1. calcium-intercalated graphite (CaC$_{6}$), (0001) face, terminated by Ca over 6 C: r²SCAN work function φ 3.3 eV
2. Y$_{8}$C$_{3}$O (#166), (10$\bar{1}$7) face, terminated by 2 Y over 2 Y, CO and 2 Y: r²SCAN+rVV10 work function φ 3.6 eV
3. SbSe$_{2}$, two-dimensional structure: LDA work function φ 5.6 eV
4. Zr$_{4}$C$_{2}$TeSe (#187), (10$\bar{1}$1) face, terminated by Se over Zr and C: r²SCAN work function φ 3.8 eV
5. In4Sb3Se (I-42m), (101) surface: r²SCAN+rVV10 work function φ 4.3 eV
6. Mg2FeIr5B2 (P4/mbm), (110) surface, ending in 2 Fe over MgIr2: r²SCAN work function φ 4.0 eV
7. LaOsGe$_{3}$ (lanthanum osmium germanide) (#107), (100) face: r²SCAN work function φ 4.1 eV
8. Nb-Pd compound NbPd$_{8}$ (#139), (100) face, 4.1 Å thick film: HSE06 work function φ 4.4 eV
9. Ti-Ru-Ni-Al compound TiRu$_{2}$Ni$_{3}$Al$_{4}$ (#99), (110) face, 4.2 Å thick film: r²SCAN work function φ 4.6 eV
10. Y6Ni20P13 (P-6), (10-10) surface, ending in Y over P: r²SCAN work function φ 3.4 eV
11. La2Sb (Pnma), (001) surface, 15.7 Å film: HSE06 work function φ 2.7 eV
12. Zr-Ti-Ni compound ZrTi$_{2}$Ni (#63), (010) face, non-spin-polarized: r²SCAN work function φ 3.6 eV
13. Ti$_{2}$NbC$_{2}$N (#107), (100) face, 9.2 Å thick film: r²SCAN work function φ 3.5 eV
14. Pd-Pt-In-Al compound Pd$_{3}$PtInAl (#31), (120) face: r²SCAN+rVV10 work function φ 4.8 eV
15. Rh$_{5}$Si$_{3}$ (rhodium silicide) (#55), (010) face, 5.1 Å thick film: LDA work function φ 4.3 eV
16. Y-Ni-Cu compound YNi$_{2}$Cu$_{4}$, (101)-cut slab, ca. 8 Å thick, in the ordered crystal's own setting, outermost Cu sites occupied by Pd: HSE06 work function φ 4.6 eV
17. Y$_{5}$Pd$_{4}$Si$_{6}$ (yttrium palladium silicide) (#71), (011) face, terminated by Pd over Si: r²SCAN work function φ 4.0 eV
18. Sc8C2N3 (C2/m), (110) surface, 11.0 Å film: r²SCAN work function φ 3.2 eV
19. Ta-Ni-Ga compound Ta$_{4}$NiGa (#125), (221) face, non-spin-polarized: r²SCAN work function φ 4.2 eV
20. Sc3Ni2Zn3 (P-62m), (11-20) surface, ending in Sc over 2 Ni: r²SCAN work function φ 3.9 eV
21. WMn2Ga (P4/mmm), (110) surface, 6.3 Å film: PBEsol work function φ 4.9 eV
22. Hf$_{2}$Nb$_{2}$Mn$_{6}$GaAl (#164), (11$\bar{2}$2) face: r²SCAN work function φ 4.0 eV